Computed values

## monoclinic WNbO4 (space group P2/m, #10)
PBEsol+DMFT results
Sommerfeld coefficient: 6.504 mJ/(mol K²)

## tetragonal Fe3WSi2 (space group P4/mmm, #123), P = 6 GPa
PBEsol+DMFT results
Sommerfeld coefficient: 8.028 mJ/(mol K²)

## monoclinic Co5Ba2Ge4 (space group C2/m, #12)
r²SCAN results
energy above the ground-state hull: 76 meV/atom
atomization energy per atom: 4.20 eV atom⁻¹
Fermi-level density of states: 0.46 per eV per atom
γ_bare: 12.0 mJ/(mol K²)
ρ_calc: 6.68 g/cm³

## Sc2CuAu2ZnAl2 (space group P-4m2)
r²SCAN results
energy above the ground-state hull: 57 meV/atom
atomization energy per atom: 4.02 eV atom⁻¹
Fermi-level density of states: 0.21 per eV per atom
γ_bare: 4.00 mJ/(mol K²)
ρ_calc: 8.41 g/cm³
SOC-corrected formation energy: -0.608 eV atom⁻¹